Formula; Symmetry; Functional; Remark; Result
AlAuRuMn; No. 216; mBEEF; another spin order may be lower; total magnetic moment per formula unit 4.78 μB
TcK2F6; No. 164; r2SCAN+rVV10; -; magnetic moment 0.00 μB/formula unit
Zn2Tl5F13; No. 65; DFT (r2SCAN); -; magnetic moment 0.00 μB per formula unit
Au3Cs2P2H; No. 166; r2SCAN+rVV10; -; net magnetic moment 0.00 μB per formula unit
WC-type TaN; -; DFT (r2SCAN); -; total spin moment 0.00 μB per formula unit
MnSr2Br6; No. 148; DFT (LDA); another spin order may be lower; magnetic moment 5.00 μB per formula unit
TaCrC2; No. 123; WC; another spin order may be lower; magnetic moment per formula unit 2.17 μB
AlCo4W; No. 164; DFT (r2SCAN); another spin order may be lower; net moment per formula unit 6.79 μB